Calculations on K2Cu3GaTe4 in C222 with r²SCAN yield a cell volume (Z = 2) of 537.8 Å³.
With GGA-PBE, we obtain for FeSi in Pm-3m a cell volume of 20.99 Å³ and a number of formula units Z of 1.
With r²SCAN, we obtain for TmNiSi2 in Cmcm a cell volume of 250.1 Å³, a number of atoms in the cell of 16 and a volume per atom of 15.63 Å³.
With r2SCAN+rVV10, we obtain for YNi2Zn3 in P6/mmm a cell volume of 89.14 Å³, a number of atoms in the cell of 6 and a volume per atom of 14.86 Å³.
With DFT-LDA, we obtain for K2CdCl4 in C2/m a cell volume of 343.3 Å³ and a number of atoms in the cell of 14.
Calculations on Ti5AlC2 in P-6m2 with GGA-PBEsol yield a cell volume of 109.6 Å³, a number of atoms in the cell of 8 and a volume per atom of 13.70 Å³.
Calculations on Na6Si3OS8 in P21/c with HSE yield a cell volume of 1612 Å³, a number of atoms in the cell of 72 and a volume per atom of 22.39 Å³.
Calculations on SrCu16Be7SnSi7Te32 in P-42m with r2SCANh yield a cell volume of 1663 Å³ and a number of atoms in the cell of 64.